formula  space group  case  functional  remark  result
Nb3S5  P1  mobile electrons  HSE06 + spin-orbit coupling  -  thermoelectric power (TEP) at 300 K with doping of 1e+18 per cubic centimetre 8 uV/K; thermoelectric power (TEP) at 300 K with doping of 1e+19 per cubic centimetre -10 uV/K; thermoelectric power (TEP) at 300 K with doping of 1e+20 per cubic centimetre -93 uV/K; thermoelectric power (TEP) at 300 K with doping of 1e+21 per cubic centimetre -30 uV/K
MgHgSe2  P3m1  p-type transport  HSE06 + spin-orbit coupling  -  thermoelectric power (TEP) at 300 K with doping of 1e+18 per cubic centimetre 433 uV/K; thermoelectric power (TEP) at 300 K with doping of 1e+19 per cubic centimetre 246 uV/K; thermoelectric power (TEP) at 300 K with doping of 1e+20 per cubic centimetre 118 uV/K; thermoelectric power (TEP) at 300 K with doping of 1e+21 per cubic centimetre 42 uV/K
Sr6Y2Ga4O15  C2  mobile electrons  HSE06 + spin-orbit coupling  -  thermoelectric power (TEP) at 300 K with doping of 1e+18 per cubic centimetre -378 uV/K; thermoelectric power (TEP) at 300 K with doping of 1e+19 per cubic centimetre -190 uV/K; thermoelectric power (TEP) at 300 K with doping of 1e+20 per cubic centimetre -57 uV/K
Ag2Ga2Te3S  C2  p-type transport  HSE06 + spin-orbit coupling  -  thermoelectric power (TEP) at 300 K with doping of 1e+18 per cubic centimetre 387 uV/K; thermoelectric power (TEP) at 300 K with doping of 1e+19 per cubic centimetre 208 uV/K; thermoelectric power (TEP) at 300 K with doping of 1e+20 per cubic centimetre 100 uV/K; thermoelectric power (TEP) at 300 K with doping of 1e+21 per cubic centimetre 46 uV/K
α-Na2S2  P-62m  holes  HSE06 + spin-orbit coupling  -  thermoelectric power (TEP) at 300 K with doping of 1e+18 per cubic centimetre 561 uV/K; thermoelectric power (TEP) at 300 K with doping of 1e+19 per cubic centimetre 366 uV/K; thermoelectric power (TEP) at 300 K with doping of 1e+20 per cubic centimetre 194 uV/K; thermoelectric power (TEP) at 300 K with doping of 1e+21 per cubic centimetre 72 uV/K
LiAuF6  R-3  mobile electrons  r2SCAN + spin-orbit coupling  The electrons are so heavy that they may hop rather than move in bands, which the calculation assumes  thermoelectric power (TEP) at 300 K with doping of 1e+18 per cubic centimetre -853 uV/K; thermoelectric power (TEP) at 300 K with doping of 1e+19 per cubic centimetre -654 uV/K; thermoelectric power (TEP) at 300 K with doping of 1e+20 per cubic centimetre -456 uV/K; thermoelectric power (TEP) at 300 K with doping of 1e+21 per cubic centimetre -256 uV/K
SrCaHf2O6  Imm2  electrons  HSE06 + spin-orbit coupling  -  thermoelectric power (TEP) at 300 K with doping of 1e+18 per cubic centimetre -452 uV/K; thermoelectric power (TEP) at 300 K with doping of 1e+19 per cubic centimetre -258 uV/K; thermoelectric power (TEP) at 300 K with doping of 1e+20 per cubic centimetre -96 uV/K; thermoelectric power (TEP) at 300 K with doping of 1e+21 per cubic centimetre -31 uV/K
Ba4BiInO8  Cmmm  mobile electrons  r2SCAN + spin-orbit coupling  -  thermoelectric power (TEP) at 300 K with doping of 1e+18 per cubic centimetre -424 uV/K; thermoelectric power (TEP) at 300 K with doping of 1e+19 per cubic centimetre -232 uV/K; thermoelectric power (TEP) at 300 K with doping of 1e+20 per cubic centimetre -80 uV/K; thermoelectric power (TEP) at 300 K with doping of 1e+21 per cubic centimetre -29 uV/K
ZnBeS2  Cm  mobile electrons  r2SCAN + spin-orbit coupling  -  thermoelectric power (TEP) at 300 K with doping of 1e+18 per cubic centimetre -466 uV/K; thermoelectric power (TEP) at 300 K with doping of 1e+19 per cubic centimetre -273 uV/K; thermoelectric power (TEP) at 300 K with doping of 1e+20 per cubic centimetre -117 uV/K; thermoelectric power (TEP) at 300 K with doping of 1e+21 per cubic centimetre -30 uV/K
Sc2S3  C2/c  p-type transport  r2SCAN + spin-orbit coupling  -  thermoelectric power (TEP) at 300 K with doping of 1e+18 per cubic centimetre 436 uV/K; thermoelectric power (TEP) at 300 K with doping of 1e+19 per cubic centimetre 248 uV/K; thermoelectric power (TEP) at 300 K with doping of 1e+20 per cubic centimetre 120 uV/K; thermoelectric power (TEP) at 300 K with doping of 1e+21 per cubic centimetre 70 uV/K
Ag6SiO4(SeO4)  I41/amd  mobile electrons  r2SCAN + spin-orbit coupling  The undoped crystal's own electrons and holes change the coefficient by 10 μV/K or more up to 10¹⁹ per cm³ at 300 K, up to 10²⁰ at 600 K and up to 10²⁰ at 900 K, and the second set's often at heavier doping and lower temperature too. Those values hang on the gap, and on giving electrons and holes the same relaxation time. r2SCAN can close a real gap. HSE06 gives these bands a gap of 0.81 eV  thermoelectric power (TEP) at 300 K with doping of 1e+18 per cubic centimetre -52 uV/K; thermoelectric power (TEP) at 300 K with doping of 1e+19 per cubic centimetre -85 uV/K; thermoelectric power (TEP) at 300 K with doping of 1e+20 per cubic centimetre -80 uV/K; thermoelectric power (TEP) at 300 K with doping of 1e+21 per cubic centimetre -23 uV/K
InGa2F9  P321  mobile electrons  HSE06 + spin-orbit coupling  -  thermoelectric power (TEP) at 300 K with doping of 1e+18 per cubic centimetre -408 uV/K; thermoelectric power (TEP) at 300 K with doping of 1e+19 per cubic centimetre -217 uV/K; thermoelectric power (TEP) at 300 K with doping of 1e+20 per cubic centimetre -71 uV/K
N-Nb2O5  -  mobile electrons  r2SCAN + spin-orbit coupling  -  thermoelectric power (TEP) at 300 K with doping of 1e+18 per cubic centimetre -465 uV/K; thermoelectric power (TEP) at 300 K with doping of 1e+19 per cubic centimetre -270 uV/K; thermoelectric power (TEP) at 300 K with doping of 1e+20 per cubic centimetre -97 uV/K; thermoelectric power (TEP) at 300 K with doping of 1e+21 per cubic centimetre -15 uV/K
AgAlSiTe4  I-4  p-type transport  r2SCAN + spin-orbit coupling  -  thermoelectric power (TEP) at 300 K with doping of 1e+18 per cubic centimetre 417 uV/K; thermoelectric power (TEP) at 300 K with doping of 1e+19 per cubic centimetre 242 uV/K; thermoelectric power (TEP) at 300 K with doping of 1e+20 per cubic centimetre 131 uV/K; thermoelectric power (TEP) at 300 K with doping of 1e+21 per cubic centimetre 67 uV/K
MgS  P63mc  p-type transport  HSE06 + spin-orbit coupling  -  thermoelectric power (TEP) at 300 K with doping of 1e+18 per cubic centimetre 621 uV/K; thermoelectric power (TEP) at 300 K with doping of 1e+19 per cubic centimetre 424 uV/K; thermoelectric power (TEP) at 300 K with doping of 1e+20 per cubic centimetre 240 uV/K; thermoelectric power (TEP) at 300 K with doping of 1e+21 per cubic centimetre 113 uV/K
BaMg2(PO4)2  R-3  holes  HSE06 + spin-orbit coupling  -  thermoelectric power (TEP) at 300 K with doping of 1e+18 per cubic centimetre 700 uV/K; thermoelectric power (TEP) at 300 K with doping of 1e+19 per cubic centimetre 503 uV/K; thermoelectric power (TEP) at 300 K with doping of 1e+20 per cubic centimetre 311 uV/K; thermoelectric power (TEP) at 300 K with doping of 1e+21 per cubic centimetre 146 uV/K
β-Ca2SiO4  P21/c  mobile electrons  HSE06 + spin-orbit coupling  -  thermoelectric power (TEP) at 300 K with doping of 1e+18 per cubic centimetre -396 uV/K; thermoelectric power (TEP) at 300 K with doping of 1e+19 per cubic centimetre -206 uV/K; thermoelectric power (TEP) at 300 K with doping of 1e+20 per cubic centimetre -65 uV/K
Ba2ZrSe2S2  I4/mmm  mobile electrons  HSE06 + spin-orbit coupling  -  thermoelectric power (TEP) at 300 K with doping of 1e+18 per cubic centimetre -447 uV/K; thermoelectric power (TEP) at 300 K with doping of 1e+19 per cubic centimetre -249 uV/K; thermoelectric power (TEP) at 300 K with doping of 1e+20 per cubic centimetre -68 uV/K
rutile SnO2  -  p-type transport  r2SCAN + spin-orbit coupling  -  thermoelectric power (TEP) at 300 K with doping of 1e+18 per cubic centimetre 546 uV/K; thermoelectric power (TEP) at 300 K with doping of 1e+19 per cubic centimetre 349 uV/K; thermoelectric power (TEP) at 300 K with doping of 1e+20 per cubic centimetre 166 uV/K; thermoelectric power (TEP) at 300 K with doping of 1e+21 per cubic centimetre 51 uV/K
chalcopyrite MgSnAs2  -  p-type transport  HSE06 + spin-orbit coupling  -  thermoelectric power (TEP) at 300 K with doping of 1e+18 per cubic centimetre 436 uV/K; thermoelectric power (TEP) at 300 K with doping of 1e+19 per cubic centimetre 257 uV/K; thermoelectric power (TEP) at 300 K with doping of 1e+20 per cubic centimetre 122 uV/K; thermoelectric power (TEP) at 300 K with doping of 1e+21 per cubic centimetre 44 uV/K
LaYCu2O2Se2  P4mm  mobile electrons  r2SCAN + spin-orbit coupling  -  thermoelectric power (TEP) at 300 K with doping of 1e+18 per cubic centimetre -353 uV/K; thermoelectric power (TEP) at 300 K with doping of 1e+19 per cubic centimetre -169 uV/K; thermoelectric power (TEP) at 300 K with doping of 1e+20 per cubic centimetre -57 uV/K; thermoelectric power (TEP) at 300 K with doping of 1e+21 per cubic centimetre -50 uV/K
Ta3B2  P4/mbm  mobile electrons  r2SCAN + spin-orbit coupling  The undoped crystal's own electrons and holes change the coefficient by 10 μV/K or more up to 10²¹ per cm³ at 300 K, up to 10²¹ at 600 K and up to 10²¹ at 900 K, and the second set's often at heavier doping and lower temperature too. Those values, of which some even have their sign reversed, hang on the overlap, and on giving electrons and holes the same relaxation time. r2SCAN can close a real gap  thermoelectric power (TEP) at 300 K with doping of 1e+18 per cubic centimetre 5 uV/K; thermoelectric power (TEP) at 300 K with doping of 1e+19 per cubic centimetre 5 uV/K; thermoelectric power (TEP) at 300 K with doping of 1e+20 per cubic centimetre 5 uV/K; thermoelectric power (TEP) at 300 K with doping of 1e+21 per cubic centimetre 6 uV/K
Ca2Zn2P3  C2/m  electrons  r2SCAN + spin-orbit coupling  The undoped crystal's own electrons and holes change the coefficient by 10 μV/K or more up to 10¹⁸ per cm³ at 600 K and up to 10¹⁹ at 900 K, and the second set's often at heavier doping and lower temperature too. Those values hang on the gap, and on giving electrons and holes the same relaxation time. r2SCAN usually makes a gap too narrow. HSE06 gives these bands a gap of 0.98 eV  thermoelectric power (TEP) at 300 K with doping of 1e+18 per cubic centimetre -512 uV/K; thermoelectric power (TEP) at 300 K with doping of 1e+19 per cubic centimetre -316 uV/K; thermoelectric power (TEP) at 300 K with doping of 1e+20 per cubic centimetre -131 uV/K; thermoelectric power (TEP) at 300 K with doping of 1e+21 per cubic centimetre -11 uV/K
Ba3HfSn2O9  P-3m1  p-type transport  r2SCAN + spin-orbit coupling  -  thermoelectric power (TEP) at 300 K with doping of 1e+18 per cubic centimetre 738 uV/K; thermoelectric power (TEP) at 300 K with doping of 1e+19 per cubic centimetre 540 uV/K; thermoelectric power (TEP) at 300 K with doping of 1e+20 per cubic centimetre 343 uV/K; thermoelectric power (TEP) at 300 K with doping of 1e+21 per cubic centimetre 156 uV/K